DFT results

1. antifluorite Mg2Ge in Fm-3m, on the r2SCAN structure: G₀W₀@r2SCAN theoretical lowest direct bandgap 1.92 eV; vs experiment: smallest direct gap = 1.64 eV (antifluorite, E0 transition at k = 0, tentative assignment, electroreflectance)